DFT results

Within r2SCAN + SOC, holes in cubic Ba2BiTaO6 (space group Fm-3m) is found to have a Seebeck coefficient (1e+18 cm⁻³ doping, 900 K) of 640 uV/K, a Seebeck coefficient (1e+19 cm⁻³ doping, 900 K) of 442 uV/K, a Seebeck coefficient (1e+20 cm⁻³ doping, 900 K) of 252 uV/K and a Seebeck coefficient (1e+21 cm⁻³ doping, 900 K) of 106 uV/K.
Hole carriers in hexagonal tungstia (space group P6/mmm) was studied in HSE06 + SOC, where its Seebeck coefficient (1e+18 cm⁻³ doping, 900 K) equals 813 uV/K, its Seebeck coefficient (1e+19 cm⁻³ doping, 900 K) equals 615 uV/K, its Seebeck coefficient (1e+20 cm⁻³ doping, 900 K) equals 417 uV/K and its Seebeck coefficient (1e+21 cm⁻³ doping, 900 K) equals 219 uV/K.
Holes in YMgScS4 (space group Imma) was studied in r2SCAN + SOC, where its Seebeck coefficient (1e+18 cm⁻³ doping, 900 K) equals 755 uV/K, its Seebeck coefficient (1e+19 cm⁻³ doping, 900 K) equals 557 uV/K, its Seebeck coefficient (1e+20 cm⁻³ doping, 900 K) equals 361 uV/K and its Seebeck coefficient (1e+21 cm⁻³ doping, 900 K) equals 177 uV/K.
Within r2SCAN + SOC, free carriers (electrons) in orthorhombic SrLaAgSe2S (space group Cmcm) is found to have a Seebeck coefficient (1e+18 cm⁻³ doping, 900 K) of -624 uV/K, a Seebeck coefficient (1e+19 cm⁻³ doping, 900 K) of -426 uV/K, a Seebeck coefficient (1e+20 cm⁻³ doping, 900 K) of -234 uV/K and a Seebeck coefficient (1e+21 cm⁻³ doping, 900 K) of -80 uV/K.
Within r2SCAN + SOC, hole carriers in orthorhombic SrAlB3O7 (space group Cmme) is found to have a Seebeck coefficient (1e+18 cm⁻³ doping, 900 K) of 828 uV/K, a Seebeck coefficient (1e+19 cm⁻³ doping, 900 K) of 630 uV/K, a Seebeck coefficient (1e+20 cm⁻³ doping, 900 K) of 432 uV/K and a Seebeck coefficient (1e+21 cm⁻³ doping, 900 K) of 237 uV/K.
Within HSE06 + SOC, holes in AgAlO2 (space group P63/mmc) is found to have a Seebeck coefficient (1e+18 cm⁻³ doping, 900 K) of 883 uV/K, a Seebeck coefficient (1e+19 cm⁻³ doping, 900 K) of 685 uV/K, a Seebeck coefficient (1e+20 cm⁻³ doping, 900 K) of 486 uV/K and a Seebeck coefficient (1e+21 cm⁻³ doping, 900 K) of 286 uV/K.
Within HSE06 + SOC, free carriers (electrons) in hexagonal ordered W0.5Mo0.5Se2 (space group P-6m2) is found to have a Seebeck coefficient (1e+18 cm⁻³ doping, 900 K) of -729 uV/K, a Seebeck coefficient (1e+19 cm⁻³ doping, 900 K) of -536 uV/K, a Seebeck coefficient (1e+20 cm⁻³ doping, 900 K) of -340 uV/K and a Seebeck coefficient (1e+21 cm⁻³ doping, 900 K) of -155 uV/K.
Electrons in Ca5Te4Se (space group Immm) was studied in r2SCAN + SOC, where its Seebeck coefficient (1e+18 cm⁻³ doping, 900 K) equals -632 uV/K, its Seebeck coefficient (1e+19 cm⁻³ doping, 900 K) equals -434 uV/K, its Seebeck coefficient (1e+20 cm⁻³ doping, 900 K) equals -242 uV/K and its Seebeck coefficient (1e+21 cm⁻³ doping, 900 K) equals -87 uV/K.
Hole carriers in tetragonal PtSnO4 (space group I41md) was studied in HSE06 + SOC, where its Seebeck coefficient (1e+18 cm⁻³ doping, 900 K) equals 826 uV/K, its Seebeck coefficient (1e+19 cm⁻³ doping, 900 K) equals 628 uV/K, its Seebeck coefficient (1e+20 cm⁻³ doping, 900 K) equals 430 uV/K and its Seebeck coefficient (1e+21 cm⁻³ doping, 900 K) equals 232 uV/K.
Within DFT-HSE06, hole carriers in tetragonal Dy2CdGe2 (space group P4/mbm) is found to have a Seebeck coefficient (1e+18 cm⁻³ doping, 900 K) of 4 uV/K, a Seebeck coefficient (1e+19 cm⁻³ doping, 900 K) of 4 uV/K, a Seebeck coefficient (1e+20 cm⁻³ doping, 900 K) of 4 uV/K and a Seebeck coefficient (1e+21 cm⁻³ doping, 900 K) of 6 uV/K.
Free carriers (electrons) in orthorhombic BaSrGe (space group Pnma) was studied in r2SCAN + SOC (remark: The undoped crystal's own electrons and holes change the coefficient by 10 μV/K or more up to 10¹⁸ per cm³ at 300 K, up to 10¹⁹ at 600 K and up to 10¹⁹ at 900 K, and the second set's often at heavier doping and lower temperature too. Those values hang on the gap, and on giving electrons and holes the same relaxation time. r2SCAN usually makes a gap too narrow. HSE06 gives these bands a gap of 0.36 eV), where its Seebeck coefficient (1e+18 cm⁻³ doping, 900 K) equals -60 uV/K, its Seebeck coefficient (1e+19 cm⁻³ doping, 900 K) equals -120 uV/K, its Seebeck coefficient (1e+20 cm⁻³ doping, 900 K) equals -136 uV/K and its Seebeck coefficient (1e+21 cm⁻³ doping, 900 K) equals -76 uV/K.
Within HSE06 + SOC, hole carriers in rhombohedral ZnSe (zinc monoselenide) (space group R3m) is found to have a Seebeck coefficient (1e+18 cm⁻³ doping, 900 K) of 652 uV/K, a Seebeck coefficient (1e+19 cm⁻³ doping, 900 K) of 454 uV/K, a Seebeck coefficient (1e+20 cm⁻³ doping, 900 K) of 261 uV/K and a Seebeck coefficient (1e+21 cm⁻³ doping, 900 K) of 105 uV/K.
Free carriers (electrons) in rhombohedral ordered Ba0.5Sr0.5Te (space group R-3m) was studied in HSE06 + SOC, where its Seebeck coefficient (1e+18 cm⁻³ doping, 900 K) equals -626 uV/K, its Seebeck coefficient (1e+19 cm⁻³ doping, 900 K) equals -428 uV/K, its Seebeck coefficient (1e+20 cm⁻³ doping, 900 K) equals -236 uV/K and its Seebeck coefficient (1e+21 cm⁻³ doping, 900 K) equals -84 uV/K.
Free carriers (electrons) in triclinic Bi2S6O21 (space group P-1) was studied in HSE06 + SOC (remark: The electrons are so heavy that they may hop rather than move in bands, which the calculation assumes), where its Seebeck coefficient (1e+18 cm⁻³ doping, 900 K) equals -738 uV/K, its Seebeck coefficient (1e+19 cm⁻³ doping, 900 K) equals -539 uV/K, its Seebeck coefficient (1e+20 cm⁻³ doping, 900 K) equals -340 uV/K and its Seebeck coefficient (1e+21 cm⁻³ doping, 900 K) equals -131 uV/K.
Electrons in BaSr3Si2 (space group Pmc21) was studied in HSE06 + SOC, where its Seebeck coefficient (1e+18 cm⁻³ doping, 900 K) equals -268 uV/K, its Seebeck coefficient (1e+19 cm⁻³ doping, 900 K) equals -291 uV/K, its Seebeck coefficient (1e+20 cm⁻³ doping, 900 K) equals -144 uV/K and its Seebeck coefficient (1e+21 cm⁻³ doping, 900 K) equals -83 uV/K.
Within HSE06 + SOC, free carriers (electrons) in tetragonal ordered Ba0.5Ca0.5Te2 (space group P4/nbm) is found to have a Seebeck coefficient (1e+18 cm⁻³ doping, 900 K) of -262 uV/K, a Seebeck coefficient (1e+19 cm⁻³ doping, 900 K) of -554 uV/K, a Seebeck coefficient (1e+20 cm⁻³ doping, 900 K) of -376 uV/K and a Seebeck coefficient (1e+21 cm⁻³ doping, 900 K) of -187 uV/K.
Electrons in CdSiAsP (space group I212121) was studied in r2SCAN + SOC, where its Seebeck coefficient (1e+18 cm⁻³ doping, 900 K) equals -602 uV/K, its Seebeck coefficient (1e+19 cm⁻³ doping, 900 K) equals -406 uV/K, its Seebeck coefficient (1e+20 cm⁻³ doping, 900 K) equals -226 uV/K and its Seebeck coefficient (1e+21 cm⁻³ doping, 900 K) equals -108 uV/K.
Within HSE06 + SOC, holes in BiGa2OF7 (space group Imm2) is found to have a Seebeck coefficient (1e+18 cm⁻³ doping, 900 K) of 809 uV/K, a Seebeck coefficient (1e+19 cm⁻³ doping, 900 K) of 610 uV/K, a Seebeck coefficient (1e+20 cm⁻³ doping, 900 K) of 412 uV/K and a Seebeck coefficient (1e+21 cm⁻³ doping, 900 K) of 211 uV/K.
Hole carriers in tetragonal ordered Mg0.2Hg0.8Se (space group I-4m2) was studied in r2SCAN + SOC (remark: The undoped crystal's own electrons and holes change the coefficient by 10 μV/K or more up to 10¹⁹ per cm³ at 300 K, up to 10²⁰ at 600 K and up to 10²⁰ at 900 K, and the second set's often at heavier doping and lower temperature too. Those values, of which some even have their sign reversed, hang on the gap, and on giving electrons and holes the same relaxation time. r2SCAN can close a real gap. HSE06 gives these bands a gap of 0.32 eV), where its Seebeck coefficient (1e+18 cm⁻³ doping, 900 K) equals -71 uV/K, its Seebeck coefficient (1e+19 cm⁻³ doping, 900 K) equals -40 uV/K, its Seebeck coefficient (1e+20 cm⁻³ doping, 900 K) equals 181 uV/K and its Seebeck coefficient (1e+21 cm⁻³ doping, 900 K) equals 125 uV/K.
Hole carriers in orthorhombic Ba2LaSnS5 (space group Cmc21) was studied in r2SCAN + SOC (remark: The undoped crystal's own electrons and holes change the coefficient by 10 μV/K or more up to 10²¹ per cm³ at 300 K, up to 10²¹ at 600 K and up to 10²¹ at 900 K, and the second set's often at heavier doping and lower temperature too. Those values, of which some even have their sign reversed, hang on the overlap, and on giving electrons and holes the same relaxation time. r2SCAN can close a real gap. HSE06 gives these bands no gap), where its Seebeck coefficient (1e+18 cm⁻³ doping, 900 K) equals 6 uV/K, its Seebeck coefficient (1e+19 cm⁻³ doping, 900 K) equals 5 uV/K, its Seebeck coefficient (1e+20 cm⁻³ doping, 900 K) equals 4 uV/K and its Seebeck coefficient (1e+21 cm⁻³ doping, 900 K) equals -6 uV/K.
Within HSE06 + SOC, holes in elpasolite Cs2NaScF6 (space group Fm-3m) (remark: The holes are so heavy that they may hop rather than move in bands, which the calculation assumes) is found to have a Seebeck coefficient (1e+18 cm⁻³ doping, 900 K) of 914 uV/K, a Seebeck coefficient (1e+19 cm⁻³ doping, 900 K) of 716 uV/K, a Seebeck coefficient (1e+20 cm⁻³ doping, 900 K) of 518 uV/K and a Seebeck coefficient (1e+21 cm⁻³ doping, 900 K) of 320 uV/K.
Within HSE06 + SOC, holes in Rb2ZnI4 (space group P21/m) is found to have a Seebeck coefficient (1e+18 cm⁻³ doping, 900 K) of 693 uV/K, a Seebeck coefficient (1e+19 cm⁻³ doping, 900 K) of 495 uV/K, a Seebeck coefficient (1e+20 cm⁻³ doping, 900 K) of 300 uV/K and a Seebeck coefficient (1e+21 cm⁻³ doping, 900 K) of 121 uV/K.
Electrons in Sr2Zn2Sb2O (space group P63/mmc) was studied in HSE06 + SOC, where its Seebeck coefficient (1e+18 cm⁻³ doping, 900 K) equals -596 uV/K, its Seebeck coefficient (1e+19 cm⁻³ doping, 900 K) equals -420 uV/K, its Seebeck coefficient (1e+20 cm⁻³ doping, 900 K) equals -228 uV/K and its Seebeck coefficient (1e+21 cm⁻³ doping, 900 K) equals -74 uV/K.
Within r2SCAN + SOC, electrons in Sr(OH)Cl (space group P63mc) is found to have a Seebeck coefficient (1e+18 cm⁻³ doping, 900 K) of -525 uV/K, a Seebeck coefficient (1e+19 cm⁻³ doping, 900 K) of -329 uV/K and a Seebeck coefficient (1e+20 cm⁻³ doping, 900 K) of -150 uV/K.